We ran r²SCAN+U on CaNiO4Y (space group I4mm, tetragonal) and found that its closest Ni–O contact distance is 1.86 Å, its closest Y–O contact distance is 2.18 Å and its closest Ca–O contact distance is 2.24 Å.